First-principles data

When LiGd4Zn [P4/mmm, tetragonal] is calculated with GGA-PBE, the total spin moment is 0.00 μB/formula unit.

When CaBiNiTaO6 [Pc, monoclinic] is calculated with HSE, the net magnetic moment is 0.00 μB/formula unit.

We ran r²SCAN on Nb2Ru3Si2 [R3m] and found that its net magnetic moment is 0.00 μB/formula unit.

When Ca2PtAu [Fm-3m, cubic] is calculated with r²SCAN, the net moment per formula unit is 0.00 μB.